When orthorhombic MgHg2S3 in Imm2 is calculated with r²SCAN-L, the hole effective mass mh* harmonically averaged over directions is 0.301 m0.